Calculated properties

We ran r²SCAN+D3 on Ti2CuH2 in I4/mmm and found that its unit cell volume is 97.70 Å³, its number of atoms in the cell is 10 and its volume per atom is 9.770 Å³. We ran HSE on MgBi2HfO6 in R3 and found that its unit cell volume (hexagonal axes) is 411.6 Å³, its number of atoms in the cell is 30 and its volume per atom is 13.72 Å³. We ran r²SCAN on BaCrRuH6 in I4_1md and found that its unit cell volume (Z = 4) is 433.8 Å³ and its volume per atom is 12.05 Å³. When KLaTiNbO6 in F-43m is calculated with GGA-PBEsol, the unit cell volume is 490.2 Å³ and the number of atoms in the cell is 40.